DFT results

[r²SCAN] Ca2NiRhN2 in Pmmm: elastic constant (C44) = 40.1 GPa, elastic constant (C55) = 41.0 GPa, elastic constant (C66) = 33.7 GPa
[r²SCAN] In4GaSn5 in Cmmm: elastic constant (C44) = 9.1 GPa, elastic constant (C55) = 12.1 GPa, elastic constant (C66) = 4.9 GPa
[r²SCAN] 87R-SiC in R3m: elastic constant (C11) = 523 GPa, elastic constant (C12) = 110 GPa, elastic constant (C13) = 51.6 GPa, elastic constant (C33) = 575 GPa, elastic constant (C44) = 174 GPa, elastic constant (C14) = 1.8 GPa
[r²SCAN] Gd2RuO6 in C2/c: elastic constant (C11) = 214 GPa, elastic constant (C12) = 81.9 GPa, elastic constant (C13) = 88.6 GPa, elastic constant (C22) = 202 GPa, elastic constant (C23) = 84.5 GPa, elastic constant (C33) = 213 GPa
[r²SCAN+rVV10] Sr2ZnInN in P21/m: elastic constant (C11) = 75.8 GPa, elastic constant (C12) = 29.2 GPa, elastic constant (C13) = 33.5 GPa, elastic constant (C22) = 69.3 GPa, elastic constant (C23) = 24.2 GPa, elastic constant (C33) = 59.1 GPa
[r²SCAN] Y4N2S3 in Pnnm: elastic constant (C44) = 51.7 GPa, elastic constant (C55) = 55.3 GPa, elastic constant (C66) = 43.7 GPa
[r²SCAN+U] CaMnP2O7 in P-1: elastic constant (C44) = 39.4 GPa, elastic constant (C55) = 53.5 GPa, elastic constant (C66) = 44.4 GPa, elastic constant (C14) = -1.6 GPa, elastic constant (C15) = -20.0 GPa, elastic constant (C16) = 1.2 GPa
[r²SCAN] Ag2MgTiS4 in I-4: elastic constant (C16) = 0.5 GPa
[r²SCAN] ZnBeS2 in P3m1: elastic constant (C11) = 145 GPa, elastic constant (C12) = 56.2 GPa, elastic constant (C13) = 43.6 GPa, elastic constant (C33) = 195 GPa, elastic constant (C44) = 39.8 GPa, elastic constant (C14) = 3.1 GPa
[r²SCAN+rVV10 and r²SCAN] Mo2Te3Se in P3m1: elastic constant (C11) = 141 GPa, elastic constant (C12) = 34.5 GPa, elastic constant (C13) = 11.7 GPa, elastic constant (C33) = 45.3 GPa, elastic constant (C44) = 17.3 GPa, elastic constant (C14) = 0.1 GPa
[r²SCAN] HfPtAuZn in F-43m: elastic constant (C11) = 184 GPa, elastic constant (C12) = 165 GPa, elastic constant (C44) = 22.2 GPa
[r²SCAN] NbNiSi2 in P4/nmm: elastic constant (C11) = 326 GPa, elastic constant (C12) = 130 GPa, elastic constant (C13) = 119 GPa, elastic constant (C33) = 277 GPa, elastic constant (C44) = 148 GPa, elastic constant (C66) = 156 GPa
[r²SCAN] Ta2Co2Au in P4/mbm: elastic constant (C11) = 332 GPa, elastic constant (C12) = 138 GPa, elastic constant (C13) = 161 GPa, elastic constant (C33) = 336 GPa, elastic constant (C44) = 110 GPa, elastic constant (C66) = 116 GPa
[r²SCAN] C15 HfNi2 in Fd-3m: elastic constant (C11) = 309 GPa, elastic constant (C12) = 138 GPa, elastic constant (C44) = 101 GPa
[r²SCAN+U] NiCr2Ti3(PO4)6 in P1: elastic constant (C45) = 1.4 GPa, elastic constant (C46) = 3.1 GPa, elastic constant (C56) = 1.8 GPa
[r²SCAN] FeB in Cmcm: elastic constant (C11) = 410 GPa, elastic constant (C12) = 148 GPa, elastic constant (C13) = 165 GPa, elastic constant (C22) = 495 GPa, elastic constant (C23) = 140 GPa, elastic constant (C33) = 499 GPa
[r²SCAN+rVV10] Ba4SeSI2 in P2/m: elastic constant (C44) = 29.6 GPa, elastic constant (C55) = 29.1 GPa, elastic constant (C66) = 20.2 GPa, elastic constant (C15) = -14.5 GPa, elastic constant (C25) = 14.6 GPa, elastic constant (C35) = 0.1 GPa
[r²SCAN+U] BaTi2(P2O7)2 in C2/c: elastic constant (C44) = 24.9 GPa, elastic constant (C55) = 62.7 GPa, elastic constant (C66) = 44.3 GPa, elastic constant (C15) = -0.5 GPa, elastic constant (C25) = 7.9 GPa, elastic constant (C35) = 9.4 GPa
[r²SCAN] Ca3ZnON2 in P4/mmm: elastic constant (C11) = 176 GPa, elastic constant (C12) = 39.3 GPa, elastic constant (C13) = 50.9 GPa, elastic constant (C33) = 238 GPa, elastic constant (C44) = 40.0 GPa, elastic constant (C66) = 64.5 GPa
[r²SCAN+U] AgNiF3 in Cmcm: elastic constant (C44) = 28.3 GPa, elastic constant (C55) = 19.3 GPa, elastic constant (C66) = 16.9 GPa
[r²SCAN] Ni6InBi in P4/mmm: elastic constant (C11) = 239 GPa, elastic constant (C12) = 134 GPa, elastic constant (C13) = 135 GPa, elastic constant (C33) = 233 GPa, elastic constant (C44) = 89.2 GPa, elastic constant (C66) = 89.3 GPa
[r²SCAN] Sr2NiIr3Ge4 in P-4m2: elastic constant (C11) = 165 GPa, elastic constant (C12) = 101 GPa, elastic constant (C13) = 108 GPa, elastic constant (C33) = 155 GPa, elastic constant (C44) = 52.7 GPa
[r²SCAN] Mn5Si3 in I4/mcm: elastic constant (C11) = 250 GPa, elastic constant (C12) = 84.4 GPa, elastic constant (C13) = 43.9 GPa, elastic constant (C33) = 232 GPa, elastic constant (C44) = 42.5 GPa, elastic constant (C66) = 121 GPa
[r²SCAN] Ca3Mg2Ag in P4/mmm: elastic constant (C11) = 42.8 GPa, elastic constant (C12) = 21.9 GPa, elastic constant (C13) = 26.1 GPa, elastic constant (C33) = 34.0 GPa, elastic constant (C44) = 24.1 GPa, elastic constant (C66) = 16.7 GPa
[r²SCAN] La4Pd3Au5 in Pm: elastic constant (C44) = 28.1 GPa, elastic constant (C55) = 13.7 GPa, elastic constant (C66) = 28.5 GPa, elastic constant (C15) = -0.5 GPa, elastic constant (C25) = 0.0 GPa, elastic constant (C35) = -1.9 GPa
[r²SCAN+U] MnSc2CrO6 in P21/c: elastic constant (C11) = 322 GPa, elastic constant (C12) = 152 GPa, elastic constant (C13) = 123 GPa, elastic constant (C22) = 443 GPa, elastic constant (C23) = 126 GPa, elastic constant (C33) = 188 GPa
[r²SCAN] Ag3F5 in C2/m: elastic constant (C11) = 112 GPa, elastic constant (C12) = 61.7 GPa, elastic constant (C13) = 55.9 GPa, elastic constant (C22) = 87.5 GPa, elastic constant (C23) = 50.1 GPa, elastic constant (C33) = 77.9 GPa
[r²SCAN] Sr4CaMn2O6S2 in P-4m2: elastic constant (C11) = 159 GPa, elastic constant (C12) = 58.8 GPa, elastic constant (C13) = 56.1 GPa, elastic constant (C33) = 138 GPa, elastic constant (C44) = 18.8 GPa, elastic constant (C66) = 61.3 GPa
[r²SCAN] YSc4O in Cmcm: elastic constant (C44) = 37.3 GPa, elastic constant (C55) = 45.9 GPa, elastic constant (C66) = 54.2 GPa
[r²SCAN] tin(II) oxysulfate in P-421c: elastic constant (C11) = 30.5 GPa, elastic constant (C12) = 11.8 GPa, elastic constant (C13) = 18.6 GPa, elastic constant (C33) = 70.6 GPa, elastic constant (C44) = 16.6 GPa, elastic constant (C66) = 13.2 GPa
[r²SCAN+rVV10] LiGaBr3 in P21/m: elastic constant (C46) = 1.9 GPa
[r²SCAN] Ca3Ce2ThN6 in C2/m: elastic constant (C44) = 60.2 GPa, elastic constant (C55) = 83.0 GPa, elastic constant (C66) = 86.0 GPa, elastic constant (C15) = 3.4 GPa, elastic constant (C25) = 14.6 GPa, elastic constant (C35) = 21.2 GPa